## MoSiAs (space group P4/nmm, #129)
PBEsol results
unit cell volume: 90.60 Å³
number of atoms in the cell: 6
volume per atom: 15.10 Å³

## LiMgF<sub>3</sub> (space group C2/m, #12)
PBE0 results
unit cell volume: 217.8 Å³
number of atoms in the cell: 20

## ordered InTe<sub>0.25</sub>Se<sub>0.25</sub>S<sub>0.5</sub> (space group Cm, #8)
SevenNet-l3i5+D3(BJ) (machine-learned potential) results
unit cell volume (16 atoms): 477.1 Å³

## Ge5S4Se (space group R-3m)
LDA results
unit cell volume (hexagonal axes): 570.1 Å³
number of formula units Z: 3

## orthorhombic SnPb₂SSeTe (space group Amm2)
r2SCAN results
unit cell volume (24 atoms): 722.4 Å³
volume per atom: 30.10 Å³

## GeBrF (space group Pnma, #62)
r²SCAN+rVV10 results
unit cell volume (Z = 4): 270.2 Å³

## TlCu<sub>3</sub>S<sub>2</sub> (space group P-42m, #111)
HSE06 results
unit cell volume (Z = 2): 315.6 Å³

## CaY<sub>6</sub>S<sub>8</sub> (space group Fm-3m, #225)
r2SCAN results
unit cell volume (Z = 4): 1349 Å³

## La<sub>3</sub>Ag<sub>3</sub>Sb<sub>4</sub> (space group I-43d, #220)
r2SCAN results
unit cell volume: 1072 Å³
number of formula units Z: 4

## YAgSe<sub>2</sub> (space group P-3m1, #164)
MACE-MPA-0+D3(BJ) (machine-learned potential) results
unit cell volume (Z = 1): 93.52 Å³

## K<sub>3</sub>Cl<sub>2</sub>I (space group P-3m1, #164)
HSE06 results
unit cell volume (Z = 1): 216.5 Å³
volume per atom: 36.08 Å³

## zero-dimensional perovskite Cs4PbBr6 (space group R-3c)
r²SCAN+rVV10 results
unit cell volume (hexagonal axes, Z = 6): 2761 Å³